Task: estimate the DFT (PBEsol) result for barium trisulfide (BaS3) (Cmcm, no. 63).
Answer: lowest optical phonon at the zone centre (negative if imaginary) 59.63 cm⁻¹, mean linear thermal expansion coefficient at 300 K 22.61 10⁻⁶/K, mean Grüneisen parameter at 300 K 1.184, heat capacity at constant pressure at 300 K 93.28 J/(mol K) and entropy at 298.15 K 142.12 J/(mol K)

Q: What does DFT (r2SCAN) give for Ca6Mg2N (Fm-3m, no. 225)?
A: The lowest optical phonon at the zone centre (negative if imaginary) is 50.40 cm⁻¹, the mean linear thermal expansion coefficient at 300 K is 16.41 10⁻⁶/K, the mean Grüneisen parameter at 300 K is 1.080, the heat capacity at constant pressure at 300 K is 219.42 J/(mol K) and the entropy at 298.15 K is 307.08 J/(mol K).